With PBEsol, we obtain for PdNiCuSi (I-4m2) a unit cell volume of 95.31 Å³ and a number of atoms in the cell of 8.
With Stillinger-Weber (force field), we obtain for cadmium sulphide (P42/mnm) a unit cell volume (8 atoms) of 218.5 Å³.